Computed values

Compound & Symmetry & Theory & Result \\
\hline
Hf4Ti2SiGe3 & Amm2 & SOGGA & unit cell volume 344.3 Å³; number of formula units Z 2 \\
TaFeOsAl & F-43m & r²SCAN & unit cell volume (Z = 4) 222.1 Å³ \\
Ba3Sc2Cr2Si2O5 & I4/mmm & SCAN & unit cell volume 502.0 Å³; number of formula units Z 2 \\
Ca3TlN & Pm-3m & r²SCAN & unit cell volume 118.8 Å³; number of atoms in the cell 5 \\
Ni4GeS4Se & R3m & N12 & unit cell volume (hexagonal axes) 410.9 Å³; number of formula units Z 3 \\
TbBeP & P63/mmc & r²SCAN & unit cell volume (6 atoms) 95.70 Å³ \\
Ba5Ag2Au & C2/c & r²SCAN & unit cell volume 1407 Å³; number of formula units Z 4; volume per atom 43.98 Å³ \\
ScNbFe4 & F-43m & r²SCAN & unit cell volume 338.2 Å³; number of formula units Z 4 \\
Na4Cd4P2BiSb & Pm & PET-OMat-S (machine-learned potential) & unit cell volume (Z = 1) 313.6 Å³; volume per atom 26.14 Å³ \\
CdZnS2 & P-4m2 & r²SCAN & unit cell volume 89.25 Å³; number of formula units Z 1 \\
InGaAlN3 & Cm & PET-OMAD-S+D3(BJ) (machine-learned potential) & unit cell volume (Z = 2) 144.7 Å³; volume per atom 12.06 Å³ \\
Ru2PdPtSi2 & P-6m2 & GGA-PBE & unit cell volume 83.41 Å³; number of atoms in the cell 6 \\
ScHf5 & P-62m & GGA-PBE & unit cell volume 136.7 Å³; number of formula units Z 1 \\
CaPdSn & P-62m & GGA-PBE & unit cell volume (Z = 3) 206.0 Å³ \\
Sc2RhNi & P4/mmm & HSE & unit cell volume 64.45 Å³; number of atoms in the cell 4 \\
CuGeAsS & R3m & MACE-MPA-0 (machine-learned potential) & unit cell volume (hexagonal axes, 12 atoms) 247.9 Å³ \\
TiTaAlC & P63mc & r²SCAN & unit cell volume (Z = 2) 112.1 Å³; volume per atom 14.01 Å³ \\
BaHg2As2 & I41/amd & r²SCAN & unit cell volume 655.2 Å³; number of formula units Z 4; volume per atom 32.76 Å³ \\
Pd2As3P & P1 & DFT-LDA & unit cell volume 108.7 Å³; number of formula units Z 1 \\
Zn2Al3InSe8 & C2 & PET-MAD-S 1.6 (machine-learned potential) & unit cell volume 697.9 Å³; number of formula units Z 2 \\
PdCu4Au2 & P-4m2 & EAM (force field) & unit cell volume (Z = 1) 103.3 Å³ \\
LaSi3As5 & R3m & r2SCAN+rVV10 & unit cell volume (hexagonal axes) 625.6 Å³; number of atoms in the cell 27 \\
CuFeSb & R3m & r²SCAN & unit cell volume (hexagonal axes) 300.1 Å³; number of formula units Z 6; volume per atom 16.67 Å³ \\
copper(I) sulfide & R-3m & PET-OMat-S (machine-learned potential) & unit cell volume (hexagonal axes) 378.4 Å³; number of atoms in the cell 18; volume per atom 21.02 Å³ \\